{"formula": "ScZrIn", "sg": "P63/mmc", "case": "(0001) surface, ending in half a plane of Zr over ScIn", "xc": "r2SCAN meta-GGA", "surface energy γ [J m-2]": 1.58}
{"formula": "lanthanum iodide(001) slab", "sg": "#63", "xc": "r²SCAN+rVV10", "surface energy γ [J m-2]": 0.21}
{"formula": "Ba8Pt3Pd2", "sg": "C2/m", "case": "(110) surface, 15.3 Å film", "xc": "r²SCAN+rVV10+SOC", "remark": "doubtful: it includes the strain energy of another functional's geometry", "surface energy γ [J m-2]": 0.54}
{"formula": "TiBeSi", "sg": "P63/mmc", "case": "(10-12) surface", "xc": "r2SCAN meta-GGA", "surface energy γ [J m-2]": 2.18}
{"formula": "Al2 Ge1 O5(10-1) slab", "sg": "#15", "xc": "r2SCAN meta-GGA", "surface energy γ [J m-2]": 1.48}
{"formula": "As2 Cr2 Sr1(001) slab", "sg": "#139", "case": "terminated by half a plane of Sr over As", "xc": "r2SCAN meta-GGA", "surface energy γ [J m-2]": 0.74}
{"formula": "Ga4 Hf1 V2(110) slab", "sg": "#139", "xc": "r2SCAN meta-GGA", "surface energy γ [J m-2]": 1.83}
{"formula": "calcium chloride(331) slab", "sg": "#225", "xc": "r2SCAN meta-GGA", "surface energy γ [J m-2]": 0.25}
{"formula": "Hg1 N1 Sc3(210) slab", "sg": "#221", "xc": "r2SCAN meta-GGA", "surface energy γ [J m-2]": 1.93}
{"formula": "MoMn2B4", "sg": "Immm", "case": "(112) surface, ending in B over MnB", "xc": "r2SCAN meta-GGA", "surface energy γ [J m-2]": 1.98}
{"formula": "L21 ScNi2Ga(111) slab", "case": "NM calculation", "xc": "r2SCAN meta-GGA", "surface energy γ [J m-2]": 1.73}
{"formula": "N1 Ta1 V1(11-20) slab", "sg": "#156", "case": "4.5 Å thick film", "xc": "HSE06 hybrid DFT", "remark": "doubtful: it includes the strain energy of another functional's geometry", "surface energy γ [J m-2]": 2.84}
{"formula": "Pd7 Sb2 Sn1(103) slab", "sg": "#139", "xc": "r2SCAN meta-GGA", "surface energy γ [J m-2]": 1.07}
{"formula": "PZT 50/50(001) slab", "sg": "#107", "xc": "r2SCAN meta-GGA", "remark": "may be polar", "surface energy γ [J m-2]": 1.49}
{"formula": "inverse perovskite Tm3InN(110) slab", "xc": "r2SCAN meta-GGA", "surface energy γ [J m-2]": 1.56}
{"formula": "Be5 F12 Li1 N1 O1(110) slab", "sg": "#8", "xc": "r²SCAN+rVV10", "remark": "may be polar", "surface energy γ [J m-2]": 0.28}
{"formula": "K4Bi3SbO12", "sg": "R3", "case": "(02-21) surface", "xc": "r2SCAN meta-GGA", "remark": "perhaps lowered by a distortion", "surface energy γ [J m-2]": 0.84}
{"formula": "In1 Ni4 Sc1(111) slab", "sg": "#216", "case": "NM calculation", "xc": "r2SCAN meta-GGA", "surface energy γ [J m-2]": 1.87}
{"formula": "zinc thiogallate(011) slab", "sg": "#74", "xc": "r2SCAN meta-GGA", "surface energy γ [J m-2]": 0.11}
{"formula": "Ag1 Cu2 S4 Sb1(001) slab", "sg": "#121", "case": "terminated by half a plane of Cu over 2 S", "xc": "r2SCAN meta-GGA", "surface energy γ [J m-2]": 0.34}
{"formula": "Ca1 Fe1 Sn3(100) slab", "sg": "#107", "case": "4.7 Å thick film", "xc": "DFT (PBEsol)", "surface energy γ [J m-2]": 0.74}
{"formula": "Ni1 O8 Te3(301) slab", "sg": "#206", "case": "NM calculation", "xc": "r²SCAN+rVV10", "remark": "may be polar", "surface energy γ [J m-2]": 1.09}
{"formula": "Cs3 I1 O5(101) slab", "sg": "#63", "xc": "r2SCAN meta-GGA", "surface energy γ [J m-2]": 0.32}
{"formula": "Cr8 O21(001) slab", "sg": "#2", "xc": "r2SCAN meta-GGA", "remark": "may be polar", "surface energy γ [J m-2]": 0.33}